With Boltzmann equation in r2SCAN, with Be's mass set to 24.3, we obtain for cubic BeRh$_2$O$_4$ (space group Fd$\bar{3}$m) (temperature: 300, grain: 20, mass of: Be, mass: 24.3) an average lattice thermal conductivity at room temperature (BTE, r2SCAN) with the atomic mass of one element changed of 33.96 W/mK, a phonon thermal conductivity κ$_{ph}$ in the highest-κ direction at room temperature, from the Boltzmann equation with r2SCAN and a modified mass for one element of 33.96 W/mK, a lowest directional κ$_L$ at room temperature (r2SCAN, phonon BTE, mass of one element altered) of 33.96 W/mK, a κ$_L$,max/κ$_L$,min at room temperature (r²SCAN, BTE, mass of one element modified) of 1.00, an isotopically pure average lattice thermal conductivity at room temperature (r2SCAN, BTE, one element's mass changed) of 33.99 W/mK and a mean phonon Γ/ω at room temperature (r2SCAN BTE, atomic mass of one species altered) of 1.0 %.

With Boltzmann equation in r2SCAN, with Fr's mass set to 220, we obtain for monoclinic FrUTaO$_6$ (space group P2$_1$) (temperature: 300, mass of: Fr, mass: 220.0) an average lattice thermal conductivity at room temperature (BTE, r2SCAN) with the atomic mass of one element changed of 1.43 W/mK, a phonon thermal conductivity κ$_{ph}$ in the highest-κ direction at room temperature, from the Boltzmann equation with r2SCAN and a modified mass for one element of 1.47 W/mK, a lowest directional κ$_L$ at room temperature (r2SCAN, phonon BTE, mass of one element altered) of 1.37 W/mK, a κ$_L$,max/κ$_L$,min at room temperature (r²SCAN, BTE, mass of one element modified) of 1.07, an isotopically pure average lattice thermal conductivity at room temperature (r2SCAN, BTE, one element's mass changed) of 1.43 W/mK and a mean phonon Γ/ω at room temperature (r2SCAN BTE, atomic mass of one species altered) of 4.1 %.

With Boltzmann equation in r2SCAN, with Lu's mass set to 45, we obtain for triclinic Cs$_4$LuSc$_3$O$_8$ (space group P1) (temperature: 300, mass of: Lu, mass: 45.0) an average lattice thermal conductivity at room temperature (BTE, r2SCAN) with the atomic mass of one element changed of 1.09 W/mK, a phonon thermal conductivity κ$_{ph}$ in the highest-κ direction at room temperature, from the Boltzmann equation with r2SCAN and a modified mass for one element of 1.15 W/mK, a lowest directional κ$_L$ at room temperature (r2SCAN, phonon BTE, mass of one element altered) of 1.04 W/mK, a κ$_L$,max/κ$_L$,min at room temperature (r²SCAN, BTE, mass of one element modified) of 1.10, an isotopically pure average lattice thermal conductivity at room temperature (r2SCAN, BTE, one element's mass changed) of 1.09 W/mK and a mean phonon Γ/ω at room temperature (r2SCAN BTE, atomic mass of one species altered) of 7.4 %.